At the HSE06 hybrid DFT level, the 3d5/2 core orbital of niobium in orthorhombic Nb2O7Sr2 in No. 36 shows an EB measured from E_VBM of 203.00 eV. At the HSE06 hybrid DFT level, Ga on Al's site next to Ge on Al's site in wurtzite AlN in P63mc shows an ε(-/+) − Ev of 4.77 eV and an Ec − ε(-/+) of 0.83 eV. At the r2SCAN+U level, SrMnTi(PO4)3 in Cc shows an absolute value of the nuclear quadrupole coupling constant of manganese of 44.4 MHz, a highest nuclear quadrupole resonance frequency of manganese of 12.9 MHz, an electric field gradient Vzz at Ti of -1.52 ×10²¹ V/m², a Ti quadrupolar asymmetry parameter ηQ of 0.46, an absolute value of the nuclear quadrupole coupling constant of titanium of 9.08 MHz and a highest nuclear quadrupole resonance frequency of titanium of 1.90 MHz. At the WC level, TiPTe in Immm (on the lattice of TiPSe) shows an electronic DOS in a window of about ±0.2 eV centered on the Fermi energy of 0.108 states/eV per atom. At the r2SCAN+rVV10 level, K3SbS3 in P213 shows a shear modulus μ of 11 GPa and a Young modulus of 27 GPa. According to r2SCAN + SOC, hole-type charge carriers in monoclinic Pb6Se5 in No. 12 (remark: The undoped crystal's own electrons and holes change the coefficient by 10 μV/K or more up to 10²⁰ per cm³ at 300 K, up to 10²¹ at 600 K and up to 10²¹ at 900 K, and the second set's often at heavier doping and lower temperature too. Those values, of which some even have their sign reversed, hang on the overlap, and on giving electrons and holes the same relaxation time. r2SCAN can close a real gap. HSE06 gives these bands no gap) has a thermoelectric power (TEP) at 900 K with doping of 1e+18 per cubic centimetre of -9 μV K⁻¹, a thermoelectric power (TEP) at 900 K with doping of 1e+19 per cubic centimetre of -9 μV K⁻¹, a thermoelectric power (TEP) at 900 K with doping of 1e+20 per cubic centimetre of -3 μV K⁻¹ and a thermoelectric power (TEP) at 900 K with doping of 1e+21 per cubic centimetre of 31 μV K⁻¹. At the r2SCAN meta-GGA level, trigonal BaLa4O15Ti4 in No. 158 shows a formation enthalpy of -3.60 eV/atom. At the PET-OMat-S (machine-learned potential) level, tetragonal CMgMnNi2 in No. 123 (remark: not the ground state) shows a lowest zone-centre optic mode frequency (negative when imaginary) of 134.0 1/cm.